Calculated properties

Sn₃AuNi₂Pd₆ (C2/m) | DFT-PBEsol | volume of the conventional unit cell (Z = 2) 367.0 Å³
MnCo₃Se₄ (Pmn2₁) | r²SCAN+rVV10 | unit cell volume 349.1 Å³ | number of atoms in the cell 16
Mo₃WSe₃Te₅ (Pm) | PBE+D3(BJ) | unit-cell volume 272.0 Å³ | number of formula units Z 1
Ba2BO3Br (P-3m1) | HISS+SOC | unit cell volume 290.0 Å³ | number of formula units Z 2
LaOCl (P4/nmm) | SevenNet-0 (machine-learned potential) | cell volume V (Z = 2) 119.1 Å³
Rb2SnTeO6 (R3) | SevenNet-l3i5 (machine-learned potential) | volume of the conventional unit cell (hexagonal axes, Z = 3) 527.2 Å³
NaCuIn2Se4 (Aem2) | DFT-PBEsol | unit cell volume (Z = 4) 866.6 Å³
Ga₄InP₅ (Imm2) | PET-MAD-S 1.6+D3(BJ) (machine-learned potential) | unit cell volume 418.5 Å³ | number of atoms in the cell 20